{"compound": "rhombohedral Ca3SiO5", "space_group": "R3m", "system": "Li on Ca's site, site 9b at 0.18 0.82 0.55", "method": "r2SCAN with HSE06 band edges", "remark": "further charges may be stable; The perfect crystal gains by a distortion that a defect or a carrier set off in another calculation, so it is probably unstable at 0 K, and these numbers are for the undistorted form", "E_ZPL (electron capture, initial charge 0) [eV]": 3.39, "Franck-Condon shift d_FC for capture of an electron by a center of charge 0 [eV]": 1.22, "avg. phonon energy (e⁻ capture at q = 0) [meV]": 56, "lower limit of the Huang-Rhys parameter for electron capture at q = 0": 21.8, "classical NMP barrier (e⁻ capture, initial charge state 0) [eV]": 0.96, "peak photon energy emitted if electron capture by the 0 charge state is radiative [eV]": 2.17}
{"compound": "trigonal La6Al14Sn20Sb19", "space_group": "P-3m1, #164", "method": "r2SCAN", "bulk modulus [GPa]": 50}